First-principles data

| Formula | Symmetry | Functional | Electron effective mass [electron masses] |
|---|---|---|---|
| Bi2SnO5 | Pnma | r²SCAN | 0.78 |